| Compound | Symmetry | Case | Theory | Remark | Result | observed |
|---|---|---|---|---|---|---|
| tetragonal Cu₂ZnGeS₄ | P4̄2m, No. 111 | - | PBEsol | - | atomic volume 18.2 Å^3/atom | - |
| monoclinic Y₆AsTe₅ | C2/m, No. 12 | - | r2SCAN+rVV10 | - | spectral width of the hyperbolic regime 0.00 eV; ⟨ε2^inter⟩ (800–2500 nm) 25 | - |
| rhombohedral PbFe₂O(BO₃)₂ | R32, No. 155 | - | r2SCAN+U | - | conduction-band effective mass parallel to the ab plane 48 m0 | - |
| monoclinic TiSn₉O₂₀ | C2/m, No. 12 | antimony replacing tin, site 4i at 0.4 0 0.9 | r2SCAN with HSE06 band edges | - | (0/+1) charge transition level above the VBM 3.25 eV; (0/+1) charge transition level below the CBM 0.02 eV | - |
| CaMgCuAl | C2/m | - | r2SCAN | - | imaginary dielectric function ε2 (interband only) at 3 eV 6.1; imaginary dielectric function ε2 (interband only) at 5 eV 3.7 | - |
| hexagonal ErPtAs | P6₃/mmc, No. 194 | - | r2SCAN | - | erbium 5d density of states at the Fermi energy per eV per erbium atom 0.31; platinum 5d density of states at the Fermi energy per eV per platinum atom 0.086; arsenic 4s density of states at the Fermi energy per eV per arsenic atom 0.010; arsenic 4p density of states at the Fermi energy per eV per arsenic atom 0.097 | - |
| cubic La₄CoSn | F4̄3m, No. 216 | - | r2SCAN | - | volumetric mass density 6.86 g/cm^3; formation energy ΔEcp relative to the most competing phases 133 meV/atom; E_coh 4.23 eV per atom; DOS at EF 1.10 per eV per atom | - |
| hexagonal SiP | P6₃/mmc, No. 194 | - | PET-MAD-S 1.6 (machine-learned potential) | doubtful: it includes the strain energy of another functional's geometry | ΔHf 0.15 eV per atom | SiP (Cmc21): formation enthalpy -15 kcal/mol |
| NbPdCu | P-6m2 | - | r2SCAN | - | DOS at the Fermi level 0.78 per eV per atom | - |
| orthorhombic Ca₃Fe₂N₄ | Imm2, No. 44 | - | r2SCAN | - | ΔE_hull 88 meV/atom; E_coh 4.58 eV per atom; volumetric mass density 3.27 g/cm^3 | - |
| Sr2Fe3O6Se | I-42m | - | HSE06 | - | atomic volume 19.7 Å^3/atom | - |
| trigonal CaBe₂V₂O₈ | P3̄, No. 147 | temperature: 300 | Boltzmann equation in PET-MAD, on a structure that the potential relaxed and DFT didn't | - | orientationally averaged κph at T = 300 K from the BTE with MLIP force constants 8.27 W m⁻¹ K⁻¹; phonon thermal conductivity in the direction of highest conductivity at 300 K from Boltzmann transport calculations with an ML potential 9.08 W m⁻¹ K⁻¹; smallest eigenvalue of κ_lat (ML potential, phonon BTE, T = 300 K) 6.65 W m⁻¹ K⁻¹; κL anisotropy (max/min) at 300 K from the phonon BTE with an ML potential 1.37; average isotopically pure lattice thermal conductivity at 300 K (BTE, machine-learning potential) 8.30 W m⁻¹ K⁻¹; average phonon linewidth-to-frequency ratio at 300 K from the Boltzmann transport equation with a machine-learned interatomic potential 1.27 % | - |
| ScAl₃(110) grown on ZnSe(110) | - | - | r2SCAN+rVV10 | - | d_min (film–substrate) 2.49 Å; interfacial dipole shift -1.20 eV | - |
| glassy S-As-Te (19 at.% As and 8 at.% Te, balance S) | - | - | r2SCAN+rVV10 | a learned potential made the glass; this method failed its lab check; its conductivities tend to be low | κAF at 600 K 0.160 W m⁻¹ K⁻¹ | - |
| orthorhombic La₃In₇ | Cmmm, No. 65 | - | r2SCAN | - | red-green coordinate a* minus yellow-blue coordinate b* -5.0 | - |
| tetragonal HfTi₃Zn₄ | P4/mmm, No. 123 | - | r2SCAN | - | rigidity modulus 58.2 GPa; E-modulus 151 GPa; transverse contraction ratio 0.29; volumetric mass density 7.66 g/cm^3; inverse volume compressibility 122 GPa; universal anisotropy 2.9 | - |
| orthorhombic YRuAl | Pnma, No. 62 | - | r2SCAN | - | ΔHf -0.59 eV per atom | - |
| Ag2CdSiTe3S | Cm | - | r2SCAN+rVV10 and r2SCAN | - | electron Fröhlich coupling constant 0.292; electron polaron binding energy 6.2 meV; polaron-renormalized electron effective mass 0.14 m0; dimensionless Fröhlich hole–phonon coupling constant 0.686; Eb (hole polaron) 14 meV; h⁺ polaron eff. mass 0.70 m0 | - |
| orthorhombic LaAuSbBi | Pmm2, No. 25 | - | r2SCAN | - | a-axis length 4.557 Å; b-axis length 4.560 Å; lattice constant c 10.52 Å; volumetric mass density 10.13 g/cm^3; mean distance to the closest neighbouring atom 3.074 Å; minimum first-shell distance around Bi 2.973 Å | - |
| monoclinic PtP₂S₆ | C2, No. 5 | - | r2SCAN+rVV10 and r2SCAN | signs depend on the cell's orientation | piezoelectric polarisation per unit strain, e14 -0.01 C/m²; piezoelectric polarisation per unit strain, e16 -0.20 C/m²; piezoelectric polarisation per unit strain, e21 -0.19 C/m²; piezoelectric polarisation per unit strain, e22 0.20 C/m²; piezoelectric polarisation per unit strain, e23 0.01 C/m²; piezoelectric polarisation per unit strain, e25 -0.02 C/m² | - |
| monoclinic Ga₂AtBr | C2/m, No. 12 | - | r2SCAN+rVV10 | - | barycentre of the filled part of the Br 4p band referenced to the valence band edge Ev -4.34 eV | - |
| full-Heusler Pd₂HfIn | - | - | vdW-DF2 | - | atomic volume 19.4 Å^3/atom | - |
| orthorhombic Y₄Pd₃Ge | Pmm2, No. 25 | - | r2SCAN | - | bulk modulus B0 88 GPa | - |
| monoclinic C₉H₉F₃N₂O₃S | P2₁, No. 4 | - | r2SCAN+rVV10 | - | ΔE_hull 269 meV/atom; E_coh 4.76 eV per atom; volumetric mass density 1.79 g/cm^3 | - |